| compound | symmetry | system | theory | remark | result |
|---|---|---|---|---|---|
| Br2 Ho1 O2 Tb1 | No. 99 | - | HSE | 4f levels left out | calculated minimum vertical gap between the valence and conduction bands 5.57 eV |
| Br4 Ca1 Cl4 Sr3 | No. 8 | - | optB88-vdW | - | enthalpy of mixing ΔH_mix from the P21/m end members SrClBr and CaClBr 4.225 meV per atom |
| Ge1 Mn4 Se8 | No. 166 | - | r²SCAN | - | E_f -0.62 eV atom⁻¹ |
| ordered Ba0.8Ca0.2F2(101) surface | No. 87 | t_film = 10.2 Å | PET-MAD-S 1.6 (machine-learned potential) | - | surface energy 0.62 J m-2 |
| Rh3Zn | P4/mmm | - | HSE | - | calculated band gap 0.00 eV |
| RuPd2NiGe2 | P-4m2 | +1.5% uniaxial strain along [001], other dimensions held | SOGGA | - | DOS within ~0.2 eV of EF 0.796 states/eV per atom; energy relative to the unstrained structure 2.900 meV per atom; uniaxial stress σ (positive in tension) 4.479 GPa |
| Nb2Fe3Rh | P63/mmc | - | r²SCAN | - | Drude plasma frequency 2.31 eV; RMS Fermi velocity 1.67 ×10⁵ m/s; product of electrical resistivity ρ and carrier mean free path λ 17.4 ×10⁻¹⁶ Ω m²; smallest principal plasma frequency 1.81 eV; Drude plasma energy (maximum over directions) 2.52 eV; resistivity–mean free path product along the best axis 15.5 ×10⁻¹⁶ Ω m² |
| Pd5 Zn1 | No. 123 | - | r²SCAN | - | V/N 14.7 Å³/atom |
| AgGa2AsSe2 | I-4m2 | - | r2SCAN+rVV10 | - | elastic tensor component C11 109 GPa; elastic tensor component C12 28.7 GPa; elastic tensor component C13 52.3 GPa; elastic tensor component C33 95.8 GPa; elastic tensor component C44 23.1 GPa; elastic tensor component C66 15.2 GPa |
| Si1 V2(101) surface | No. 62 | terminated by Si over V | r²SCAN | - | outward relaxation of surface Si atoms relative to the slab center 0.13 Å |
| Ag1 Ce1 Cs1 Se3 | No. 11 | - | r2SCAN+rVV10 | - | ΔE_hull 37 meV per atom; energy of cohesion 4.16 eV atom⁻¹; density ρ 5.41 g/cm³ |
| C2H6K3O8P | No. 2 | - | r2SCAN+rVV10 | - | electron effective mass at 17° from the a axis 0.71 m_e; electron effective mass at 20° from the b axis 0.88 m_e; effective electron mass at 21° to the [1−1−1] direction 1.1 m_e |